Simulation summary

Compound & Space group & Case & Functional & Remark & Result \\
\hline
Sr2InTaO6 & C2/m & V_Sr defect & r2SCAN with HSE06 band edges & further charges may be stable & emission width at 300 K (electron capture at charge -1) 0.70 eV \\
indium(III) phosphide (InP) & - & O_P defect & r2SCAN+rVV10 with HSE06 band edges & - & emission width at 300 K (hole capture at charge 0) 0.24 eV \\
scandium dioxide (ScO2) & C2/m & Cl_O defect, Wyckoff site 4i, x = 0.4, y = 0, z = 0.55 & r2SCAN with HSE06 band edges & - & emission width at 300 K (hole capture at charge 0) 0.75 eV \\
Ge(TeO3)2 & P2_1/c & Al_Ge defect & r2SCAN with HSE06 band edges & - & emission width at 300 K (electron capture at charge 0) 0.72 eV \\
BiCuO2 & P21/m & Cu on Bi's site & r2SCAN+rVV10 with HSE06 band edges & further charges may be stable & emission width at 300 K (electron capture at charge 0) 0.35 eV \\
barium ditelluride (BaTe2) & I4/mcm & Sb_Te defect & r2SCAN+rVV10 with HSE06 band edges & - & emission width at 300 K (electron capture at charge 0) 0.29 eV \\
Ba2GeTe2Se2 & P2_1/m & Fe_Ge defect & r2SCAN+rVV10 with HSE06 band edges & - & emission width at 300 K (electron capture at charge 0) 0.28 eV \\
CaTi2O5 & Pbam & La_Ca defect & r2SCAN with HSE06 band edges & further charges may be stable; Its formation energy is below zero at every Fermi level, so either the crystal takes up this defect in bulk, or a competing phase that would limit it isn't listed & emission width at 300 K (hole capture at charge 0) 0.54 eV \\
magnesium orthosilicate (Mg2SiO4) & P-3m1 & F_O defect, Wyckoff site 6i, x = 0.19, y = 0.81, z = 0.22 & r2SCAN with HSE06 band edges & - & emission width at 300 K (hole capture at charge -1) 0.92 eV \\
ordered Mg0.25Zn0.75Se & P-43m & Zn_Se defect & DD-RSH-CAM & - & emission width at 300 K (hole capture at charge +1) 0.46 eV \\
NaVO2F2 & P2_1 & v_Na defect & r2SCAN with HSE06 band edges & - & emission width at 300 K (electron capture at charge 0) 0.82 eV \\
ZnTi(BO3)2 & P2_1/c & V_O defect, Wyckoff 4e, x = 0.06, y = 0.67, z = 0.9 & r2SCAN with HSE06 band edges & further charges may be stable & emission width at 300 K (hole capture at charge +1) 0.57 eV \\